When hexagonal Fe3MnMo2 (#194) is calculated with r2SCAN meta-GGA, the average Bader volume of Mo is 15.7 Å³, the average Bader volume of Mn is 11.3 Å³ and the average Bader volume of Fe is 11.8 Å³.

We ran r2SCAN+rVV10 shifted to the HSE06 gap on C14H14CdN2O5 (P-1) and found that its static refractive index n(0) is 1.75, its ε∞ is 3.05, its optical constant n at 589 nm is 1.78, its optical birefringence (λ → ∞) is 0.210, its birefringence value (Δn) at λ = 589 nm is 0.234 and its Abbe number is 26.

We ran vdW-DF3-opt2 on hexagonal BiSeBr (#186) and found that its VRH shear modulus G is 12.58 GPa, its E_Hill is 32.04 GPa, its elastic modulus C11 is 53.33 GPa, its elastic modulus C12 is 20.79 GPa and its elastic modulus C13 is 13.10 GPa.

We ran DFT (PBEsol) on Ge at the B position (Ge_{B}) in monoclinic YSrBS4 (#11) (1 in 4) and found that its calculated largest gap near EF is 1.452 eV and its calculated energy gap between occupied and unoccupied states is 0.000 eV.

When tetragonal AlFeNi2 (#139) is calculated with r2SCAN meta-GGA, the volumetric mass density is 7.16 g/cc.

When As at the Te position (As_{Te}) in orthorhombic MgTe (#44) (under +0.5% of biaxial strain in the (110) plane, 1 in 16) is calculated with DFT (PBEsol) (remark: doubtful: the moment doesn't fit the electron count, so bands are partly filled on this k-mesh), the net magnetic moment of the simulation cell (spin only) is 0.506 Bohr magnetons and the maximum local spin moment is 0.094 Bohr magnetons.

We ran TM on rhombohedral SnCu2Br6 (#148) (remark: doubtful) and found that its harmonic mean of the directional hole effective masses is 2.836 mₑ.

When tetragonal In5AuY (#123) is calculated with r2SCAN meta-GGA, the unscreened Drude ħω_p is 5.71 eV, the lowest bare plasma energy over all polarisations is 4.96 eV, the energy of the lowest plasmon mode is 11.80 eV, the negative of the ratio of the real to the imaginary part of the permittivity at 633 nm is 0.52, the total solar absorptance of an opaque surface is 29 % and the visible light transmission (VLT) through a 10 nm film is 18 %.

When F at the Se position (F_{Se}) in cubic ordered Cd0.125Zn0.875Se (#216) (site 16e at 0.87 0.87 0.87) is calculated with r2SCAN with HSE06 band edges, the transition level (1+/1−) above Ev is 1.77 eV and the transition level (1+/1−) below Ec is 0.44 eV.

We ran r2SCAN meta-GGA on AgInF6 (R-3) and found that its mean Ag spin moment together with the spin it induces in its surroundings is 2 Bohr magnetons.

We ran r2SCAN+rVV10 on monoclinic C4H12N6 (#14) and found that its distance to the convex hull is 281 meV/atom, its E_coh is 3.98 eV atom⁻¹ and its volumetric mass density is 1.47 g/cc.

We ran r2SCAN shifted to the HSE06 gap on monoclinic ZrHfMg2N4 (#10) and found that its calculated onset–gap separation (E_onset − E_gap) is 1.09 eV, its optical absorption edge at 10 μm⁻¹ (direct transitions only) is 3.27 eV, its α_dir(589 nm) is 0.00 per μm and its maximum theoretical PV efficiency for a 0.5-micrometer-thick absorber (direct absorption only) is 2.4 %.

We ran HISS on cubic MnHfBa2O6 (#225) (remark: not the ground state) and found that its lowest optical-branch frequency at the BZ center (negative for an imaginary mode) is 138.3 cm⁻¹.

When orthorhombic NiY4Se3 (#65) is calculated with r2SCAN meta-GGA, the log-log slope of magnetic moment versus volume is 2.56 and the bulk modulus is 71.2 GPa.

We ran HSE06 + spin-orbit coupling on electrons in orthorhombic CaZrO3 (Pnma) and found that its maximum PF/τ at 300 K with a Seebeck coefficient of at least 100 μV/K in magnitude is 6.3 ×10¹⁰ W/(m K² s).

We ran r2SCAN+rVV10 on RbSnBr2F (P21/m) and found that its average Bader charge of Rb is 0.87 e, its average Bader charge of Sn is 1.28 e, its average Bader charge of Br is -0.68 e and its average Bader charge of F is -0.80 e.

When hexagonal AgPt3 (#187) is calculated with HSE06 hybrid DFT, the density of states N(E) averaged over approximately EF ± 0.4 eV is 0.685 states/eV per atom.

We ran HSE06 hybrid DFT on orthorhombic Au3Sb (#62) and found that its calculated E_gap is 0.00 eV.

We ran r2SCAN meta-GGA on trigonal TiHf3C2Se2 (#156) and found that its unscreened Drude ħω_p is 2.83 eV, its lowest bare plasma energy over all polarisations is 2.15 eV, its energy of the lowest plasmon mode is 21.05 eV, its negative of the ratio of the real to the imaginary part of the permittivity at 633 nm is 0.16, its total solar absorptance of an opaque surface is 49 % and its visible light transmission (VLT) through a 10 nm film is 44 %.

When tetragonal Ni3PtFe3Mn (#115) is calculated with DFT-LDA, the net magnetization is 0.02 μB per atom.

When orthorhombic SrRbCs2Br5 (#71) is calculated with r2SCAN+rVV10 shifted to the HSE06 gap, the static refractive index n(0) is 1.62, the ε∞ is 2.63, the optical constant n at 589 nm is 1.65, the optical birefringence (λ → ∞) is 0.020, the birefringence value (Δn) at λ = 589 nm is 0.021 and the Abbe number is 35.

We ran r2SCAN+rVV10 on trigonal GaPO3ClF (#143) and found that its volumetric mass density is 2.55 g/cc, its E_compound − E_competing phases is 24 meV/atom and its E_coh is 4.70 eV atom⁻¹.

We ran r2SCAN+rVV10 with HSE06 band edges on a Ca5P3O12F(11-20)/La2O2S(0001) junction and found that its valence-band edge of Ca5P3O12F above that of La2O2S is -2.27 eV and its conduction-band edge of Ca5P3O12F above that of La2O2S is 1.19 eV.

When tetragonal CuNi15Ti4 (#123) is calculated with r2SCAN meta-GGA, the plasma frequency is 2.57 eV, the rms electron group velocity at EF is 2.96 ×10⁵ m/s, the ρλ is 26.1 ×10⁻¹⁶ Ω m², the ħω_p,min is 1.88 eV, the ħω_p (max) is 2.86 eV and the ρ × λ (best axis) is 19.8 ×10⁻¹⁶ Ω m².